Computed values

crystal  symmetry  case  method  result  experimental value
Nb2NiPd9  I4/mmm  double counting: fixed, bands: r2scan, kelvin: 600  r2SCAN+DMFT at 600 K with a fixed double counting  relative DMFT spectral weight of the magnetic ions at the poorer gap edge (taken as 0 for no gap or a gap set by a wide band) 0.00 %  -
Sr2CaAgN  P4/mmm  -  r2SCAN+rVV10  mean atoms-in-molecules (AIM) charge on Sr 1.28 e; mean atoms-in-molecules (AIM) charge on Ca 1.31 e; mean atoms-in-molecules (AIM) charge on Ag -1.82 e; mean atoms-in-molecules (AIM) charge on N -2.05 e  -
L21 Ni2TiSn  -  -  r²SCAN  shear modulus μ 46.2 GPa; Young's modulus (Y) 127 GPa; Poisson's ratio σ 0.38; crystal density 8.45 g/cm3; bulk modulus (K) 173 GPa; AU 2.8  density = 8.35 g/cm³ (AlCu2Mn type, powder, X-ray density)
MgPd6As4  P-6m2  -  r²SCAN  average volume of magnesium atoms by Bader partitioning 6.8 Å3; average volume of palladium atoms by Bader partitioning 17.2 Å3; average volume of arsenic atoms by Bader partitioning 18.0 Å3  -